DFT results

Calculations on PdZr2Se6 [C2/m] with r2SCAN+rVV10 yield an exfoliation energy of 19.9 meV/Å^2, an energy of exfoliation of 72 meV per atom, a monolayer density of states at the Fermi level of 0.37 per eV per atom, a single-layer work function Φ of 5.91 eV and a layer thickness z_max − z_min from atomic coordinates of 4.00 Å.